First-principles data

Q: What does hybrid DFT (HSE06) give for B in place of Si at the interface of C49-TiSi2(010) on Si(001) (1.69×10¹⁴ per cm²) (remark: another sort of site lies lower; the contact is strongly strained; an idealized interface; the same calculation in r2SCAN failed its lab check)?
A: The relative energy when substituting for Si in the bulk-like region of Si (main interface site = 0) is 0.66 eV, the relative energy (Si site in the 3rd Si atomic layer vs. main interface site) is 0.05 eV, the energy for Si-site substitution in the second atomic layer of Si with respect to the main interfacial site is 0.00 eV, the E<sub>rel</sub> of the interface interstitial vs. the main interface site is -0.98 eV and the relative energy of a dopant substituting for Si in bulk C49-TiSi<sub>2</sub> (main interface site = 0) is -0.52 eV.